Task: estimate the DFT-r2SCAN result for CoFe intermetallic in P-6m2, #187 (remark: not the ground state).
Answer: total spin moment per formula unit 4.55 μB

Task: estimate the DFT-r2SCAN result for luzonite Cu3AsS4.
Answer: total spin moment 0.00 μB per formula unit

Q: What does DFT-r2SCAN give for Zr8C7Te2 in P-3m1, #164?
A: The total spin moment is 0.00 μB/formula unit.

Task: estimate the DFT-r2SCAN result for AlHS2 in P21.
Answer: magnetic moment 0.00 μB/formula unit